Calculated properties

KLiSe<sub>3</sub>Th in Cmcm by hybrid DFT (HSE06) -> calculated bandgap 3.12 eV
Hf2Si in I4/mcm, (110) surface, ending in 2 Hf over Hf and, on the other side, ending in Hf over 2 Si by DFT (r2SCAN) -> mean surface energy γ 2.66 J/m^2, average of the principal surface stresses (mean of both faces, tension positive) 1.5 N/m
dhcp Pd in P6<sub>3</sub>/mmc, [11-20] axis strained by +1.6%, remaining dimensions unchanged by hybrid DFT (HSE06) -> lowest q = 0 optical phonon frequency ν<sub>opt</sub> (minus sign if imaginary) 38.63 cm^-1
Al<sub>2</sub>GeN<sub>4</sub>Zn in I-42m by DFT-PBEsol -> bulk modulus K 193 GPa
Au<sub>3</sub>Pd<sub>2</sub>Ti<sub>2</sub> in C2/m by DFT (r2SCAN) -> ρλ figure of merit along the worst transport axis 36.3 ×10⁻¹⁶ Ω m²
rhombohedral CaCN<sub>2</sub>(01-12)/orthorhombic Ag<sub>2</sub>O<sub>3</sub>(010) heterojunction by r²SCAN+rVV10 with HSE06 band edges -> valence band offset E<sub>v</sub>(CaCN<sub>2</sub>) − E<sub>v</sub>(Ag<sub>2</sub>O<sub>3</sub>) 0.63 eV, conduction band offset E<sub>c</sub>(CaCN<sub>2</sub>) − E<sub>c</sub>(Ag<sub>2</sub>O<sub>3</sub>) 3.79 eV
F<sub>2</sub>Ga<sub>2</sub>GeO<sub>4</sub> in Pnma, absolute temperature 300 K by DFT (r2SCAN) -> ω at 50% κ<sub>ph</sub> accumulation (100 nm grains) 84 cm^-1, ω at 90% κ<sub>ph</sub> accumulation (100 nm grains) 226 cm^-1
Al<sub>2</sub>Ge<sub>8</sub>H<sub>26</sub>N<sub>4</sub> in P-1 by rVV10 -> bulk modulus K 9 GPa
Ba<sub>2</sub>SrTe<sub>3</sub> in P-3m1, valence-band holes by r²SCAN with spin–orbit coupling -> absolute Seebeck coefficient S(T = 300 K) at doping level N = 1e+18 cm⁻³ 475 uV/K, absolute Seebeck coefficient S(T = 300 K) at doping level N = 1e+19 cm⁻³ 281 uV/K, absolute Seebeck coefficient S(T = 300 K) at doping level N = 1e+20 cm⁻³ 114 uV/K, absolute Seebeck coefficient S(T = 300 K) at doping level N = 1e+21 cm⁻³ 27 uV/K
Cs<sub>3</sub>NpSe<sub>6</sub>Sr<sub>2</sub> in C2/m, neptunium-237 Mössbauer spectra by r²SCAN+rVV10 -> Np Mössbauer isomer shift with respect to NpAl<sub>2</sub> -13 mm/s
amorphous Ge32Sb8Te60 by hybrid DFT (HSE06) (remark: a learned potential made the glass) -> calculated E<sub>g</sub> (without band tails) 1.246 eV
F<sub>7</sub>HfLu in P2<sub>1</sub> by DFT (r2SCAN) -> occupation n_5d per Lu atom 0.9, centroid of the occupied Lu 5d PDOS (E<sub>VBM</sub> = 0) -2.89 eV, occupation n_4f per Lu atom 14, centroid of the occupied Lu 4f PDOS (E<sub>VBM</sub> = 0) -0.28 eV, occupation n_5d per Hf atom 1.4, centroid of the occupied Hf 5d PDOS (E<sub>VBM</sub> = 0) -3.24 eV
Al<sub>2</sub>Ni<sub>5</sub> in Cccm by DFT (r2SCAN) -> Bader partial charge averaged over Ni sites -0.78 e, Bader partial charge averaged over Al sites 1.96 e
Br<sub>3</sub>CaTl, free-standing 2D crystal by HISS -> calculated largest spacing between adjacent energy levels near the Fermi level 5.069 eV, calculated HOMO-LUMO energy gap ΔE<sub>HL</sub> 5.069 eV
Si(110)–Lu<sub>3</sub>Si<sub>5</sub> interface, with Au segregation by r²SCAN with HSE06 band edges (remark: this method failed its lab check) -> E<sub>c</sub> − E<sub>F</sub> at the interface 0.44 eV, E<sub>F</sub> − E<sub>v</sub> at the interface 0.68 eV
BiLaRh in P-62m by DFT (r2SCAN) -> real part ε<sub>1</sub> of the complex permittivity for 633 nm light 12, imaginary part of the dielectric function at 633 nm 20